Computed values

formula; symmetry; method; result
Sr3Sc2Bi4; C2/m; r2SCAN+rVV10; "principal EFG component Vzz at the Sc site -2.74 ×10²¹ V/m²; EFG asymmetry parameter η at the Sc site 0.61; size of the Sc NMR quadrupolar coupling CQ 14.6 MHz; frequency of the uppermost Sc NQR line 3.00 MHz"
In10CuAgS16; No. 115; r²SCAN; "principal EFG component Vzz at the Ag site -1.15 ×10²¹ V/m²; EFG asymmetry parameter η at the Ag site 0.00; principal EFG component Vzz at the Cu site 0.51 ×10²¹ V/m²; EFG asymmetry parameter η at the Cu site 0.00; size of the Cu NMR quadrupolar coupling CQ 2.71 MHz; frequency of the uppermost Cu NQR line 1.35 MHz"